Simulation summary

Compound & Space group & Case & Functional & Result \\
\hline
Al₂Ni₃PdZr₂ & P3m1, trigonal & - & PBEsol & lowest optical phonon at the zone centre (negative if imaginary) 109.2 cm⁻¹; resistivity from phonons at 300 K (in the basal plane) 22.60 μΩ cm; resistivity from phonons at 300 K (along c) 31.55 μΩ cm; electron-phonon coupling constant λ 0.442; electrons' mean free path at 300 K 4.687 nm \\
CoZr₅ & P4/mmm, tetragonal & +4.5% shear, axes [100] and [001] & PBEsol & lowest optical phonon at the zone centre (negative if imaginary) 60.64 cm⁻¹ \\
AlTa₈ & I4/mmm, tetragonal & (001) in-plane biaxial strain of +1%, no out-of-plane cell relaxation & EAM (force field) & lowest optical phonon at the zone centre (negative if imaginary) 68.72 cm⁻¹ \\
In₂SnTi₅ & I4/mmm, tetragonal & - & PBEsol & lowest optical phonon at the zone centre (negative if imaginary) 99.29 cm⁻¹ \\
CdIn₂O₆Zn₂ & R3m, rhombohedral & (112̄0) in-plane biaxial strain of +3%, no out-of-plane cell relaxation & r²SCAN & lowest optical phonon at the zone centre (negative if imaginary) 46.48 cm⁻¹ \\
alpha-AgGaO₂ & R3̄m, rhombohedral & +1% uniaxial deformation along [112̄0] & r²SCAN & lowest optical phonon at the zone centre (negative if imaginary) 80.91 cm⁻¹ \\
ZnHg3S2Se2 & Fmm2 & - & PET-OMat-S (machine-learned potential) & lowest optical phonon at the zone centre (negative if imaginary) 26.14 cm⁻¹ \\
BeHg3Te4 & I-42m & - & r²SCAN & lowest optical phonon at the zone centre (negative if imaginary) 21.59 cm⁻¹ \\